Computed values

* divanadium hydride in No. 141: r2SCAN electron-phonon coupling parameter λep 0.67, share of the total EPC constant due to the three lowest-frequency phonon branches 28 %, Tc 5.6 K, superconducting critical temperature Tc (anisotropic calculation) 6.6 K, McMillan Tc 6.3 K, critical temperature Tc estimated with the Allen–Dynes equation 6.5 K
* YScIn6 in No. 123: r2SCAN electron-phonon coupling parameter λep 0.50, share of the total EPC constant due to the three lowest-frequency phonon branches 18 %, Tc 0.91 K, superconducting critical temperature Tc (anisotropic calculation) 0.97 K, McMillan Tc 1.1 K, critical temperature Tc estimated with the Allen–Dynes equation 1.1 K
* Ta3Ga2 in No. 127: PBEsol + SOC electron-phonon coupling parameter λep 0.20, share of the total EPC constant due to the three lowest-frequency phonon branches 20 %, Tc 0.00 K, superconducting critical temperature Tc (anisotropic calculation) 0.00 K, phonon-enhanced Sommerfeld coefficient 4.6 mJ/(K² mol of formula units), N(EF) for both spins 0.32 per eV per atom
* As3Se2 in No. 166: r2SCAN electron-phonon coupling parameter λep 0.51, share of the total EPC constant due to the three lowest-frequency phonon branches 46 %, Tc 0.71 K, superconducting critical temperature Tc (anisotropic calculation) 0.79 K, McMillan Tc 0.88 K, critical temperature Tc estimated with the Allen–Dynes equation 0.90 K
* DyRu4B4 in No. 142: PBEsol electron-phonon coupling parameter λep 0.72, share of the total EPC constant due to the three lowest-frequency phonon branches 5 %, superconducting transition temperature neglecting 4f magnetic moments 6.7 K, superconducting transition temperature from an anisotropic calculation without 4f moments 8.3 K, McMillan estimate of Tc with the 4f electrons treated as non-magnetic 7.7 K, Allen-Dynes superconducting critical temperature in the absence of 4f moments 8.0 K
* Hf2NbC3 in No. 164: PBEsol + SOC electron-phonon coupling parameter λep 0.47, share of the total EPC constant due to the three lowest-frequency phonon branches 18 %, Tc 1.6 K, superconducting critical temperature Tc (anisotropic calculation) 1.7 K, McMillan Tc 2.0 K, critical temperature Tc estimated with the Allen–Dynes equation 2.1 K
* tetratin triphosphide in No. 166: PBEsol + SOC electron-phonon coupling parameter λep 0.43, share of the total EPC constant due to the three lowest-frequency phonon branches 11 %, Tc 0.48 K, superconducting critical temperature Tc (anisotropic calculation) 0.49 K, McMillan Tc 0.58 K, critical temperature Tc estimated with the Allen–Dynes equation 0.59 K
* SrRuB in P4/nmm: r2SCAN electron-phonon coupling parameter λep 0.34, share of the total EPC constant due to the three lowest-frequency phonon branches 12 %, Tc 0.00 K, superconducting critical temperature Tc (anisotropic calculation) 0.81 K, phonon-enhanced Sommerfeld coefficient 5.3 mJ/(K² mol of formula units), N(EF) for both spins 0.56 per eV per atom
* La2Pd2In in No. 127: r2SCAN electron-phonon coupling parameter λep 0.59, share of the total EPC constant due to the three lowest-frequency phonon branches 19 %, Tc 1.4 K, superconducting critical temperature Tc (anisotropic calculation) 1.5 K, McMillan Tc 1.6 K, critical temperature Tc estimated with the Allen–Dynes equation 1.6 K
* HfNiCuSi2 in No. 119: PBEsol + SOC electron-phonon coupling parameter λep 0.19, share of the total EPC constant due to the three lowest-frequency phonon branches 35 %, Tc 0.00 K, superconducting critical temperature Tc (anisotropic calculation) 0.00 K, phonon-enhanced Sommerfeld coefficient 3.7 mJ/(K² mol of formula units), N(EF) for both spins 0.27 per eV per atom
* PdPt2Zn3 in P4/mmm: r2SCAN electron-phonon coupling parameter λep 0.16, share of the total EPC constant due to the three lowest-frequency phonon branches 38 %, Tc 0.00 K, superconducting critical temperature Tc (anisotropic calculation) 0.00 K, phonon-enhanced Sommerfeld coefficient 3.3 mJ/(K² mol of formula units), N(EF) for both spins 0.20 per eV per atom
* BaPd3Zn2 in No. 191: r2SCAN electron-phonon coupling parameter λep 0.22, share of the total EPC constant due to the three lowest-frequency phonon branches 32 %, Tc 0.00 K, superconducting critical temperature Tc (anisotropic calculation) 0.00 K, phonon-enhanced Sommerfeld coefficient 5.0 mJ/(K² mol of formula units), N(EF) for both spins 0.29 per eV per atom
* titanium diarsenide in No. 58: r2SCAN electron-phonon coupling parameter λep 0.19, share of the total EPC constant due to the three lowest-frequency phonon branches 10 %, Tc 0.00 K, superconducting critical temperature Tc (anisotropic calculation) 0.00 K, phonon-enhanced Sommerfeld coefficient 1.3 mJ/(K² mol of formula units), N(EF) for both spins 0.15 per eV per atom
* LaMg2AuSn in No. 107: r2SCAN electron-phonon coupling parameter λep 0.35, share of the total EPC constant due to the three lowest-frequency phonon branches 42 %, Tc 0.00 K, superconducting critical temperature Tc (anisotropic calculation) 0.00 K, phonon-enhanced Sommerfeld coefficient 6.6 mJ/(K² mol of formula units), N(EF) for both spins 0.41 per eV per atom
* NbMoNi6 in Pmm2: r2SCAN electron-phonon coupling parameter λep 0.26, share of the total EPC constant due to the three lowest-frequency phonon branches 19 %, Tc 0.00 K, superconducting critical temperature Tc (anisotropic calculation) 0.00 K, phonon-enhanced Sommerfeld coefficient 15 mJ/(K² mol of formula units), N(EF) for both spins 0.65 per eV per atom
* MoAl12 in Im-3: r2SCAN electron-phonon coupling parameter λep 0.30, share of the total EPC constant due to the three lowest-frequency phonon branches 14 %, Tc 0.00 K, superconducting critical temperature Tc (anisotropic calculation) 0.00 K, phonon-enhanced Sommerfeld coefficient 10 mJ/(K² mol of formula units), N(EF) for both spins 0.25 per eV per atom